Computed values

With r²SCAN+rVV10, we obtain for Pt3GeS4 (Pmm2) a conventional cell volume (8 atoms) of 150.8 Å³ and a volume per atom of 18.85 Å³.
Calculations on mixed-valence perovskite CsAuBr3 with revTPSS yield a conventional cell volume of 701.6 Å³, a number of atoms in the cell of 20 and a volume per atom of 35.08 Å³.
Calculations on cubic TiRuRhAl (F-43m) with HSE06 yield a conventional cell volume (Z = 4) of 218.2 Å³ and a volume per atom of 13.64 Å³.
With r²SCAN, we obtain for triclinic Li12Pa3MoSe16 (P1) a conventional cell volume of 690.6 Å³ and a number of formula units Z of 1.
Calculations on LaAgOSe (P4/nmm) with MACE-MPA-0 (machine-learned potential) yield a conventional cell volume of 161.1 Å³, a number of atoms in the cell of 8 and a volume per atom of 20.13 Å³.
Calculations on hcp Cu with HSE06 yield a conventional cell volume of 24.02 Å³ and a number of atoms in the cell of 2.
Calculations on cubic RhAs3 (Im-3) with r²SCAN yield a conventional cell volume of 614.1 Å³ and a number of atoms in the cell of 32.
With WC, we obtain for Rb3LuCl6 (R-3) a conventional cell volume (hexagonal axes) of 1012 Å³ and a number of formula units Z of 3.
With r²SCAN, we obtain for Y2Mg3 (P4/mmm) a conventional cell volume of 266.8 Å³ and a number of formula units Z of 2.
Calculations on tetragonal Mg4BiSe2Cl (I4/mmm) with SCAN+rVV10 yield a conventional cell volume (Z = 2) of 353.3 Å³.
With r²SCAN+rVV10, we obtain for monoclinic Sr2AgSb2 (C2/m) a conventional cell volume (Z = 4) of 621.4 Å³.
With PET-OMat-S (machine-learned potential), we obtain for rhombohedral Pb2Zn5S5Se2 (R3m) a conventional cell volume (hexagonal axes, Z = 3) of 1045 Å³.
With PBEsol, we obtain for Ag6ZnSn (Pmm2) a conventional cell volume (Z = 1) of 136.5 Å³.
With MS-PBEl, we obtain for tetragonal MgHg3Te4 (I-42m) a conventional cell volume (16 atoms) of 561.1 Å³.
With PET-MAD-S 1.6 (machine-learned potential), we obtain for tetragonal AlAs (P4_2/mnm) a conventional cell volume (Z = 4) of 192.1 Å³ and a volume per atom of 24.01 Å³.
Calculations on OsAgO4 (I-4) with r²SCAN (remark: doubtful: it relaxed to a cell whose proportions differ from the given one's by over 8%) yield a conventional cell volume (12 atoms) of 205.2 Å³.